Calculated properties

CsNdHgSe3 (space group Cmcm, no. 63) by r²SCAN+rVV10 (remark: 4f levels left out) → pressure coefficient of the band gap dE_g/dP 22.6 meV/GPa, theoretical hydrostatic deformation potential of the gap (dE_g/dlnV) -0.56 eV, theoretical V(∂E_g^dir/∂V) -0.56 eV, K 25.0 GPa
BiRhO3 (space group R3c, no. 161) by r2SCAN → pressure coefficient of the band gap dE_g/dP 10.1 meV/GPa, theoretical hydrostatic deformation potential of the gap (dE_g/dlnV) -1.35 eV, theoretical V(∂E_g^dir/∂V) -1.98 eV, K 133 GPa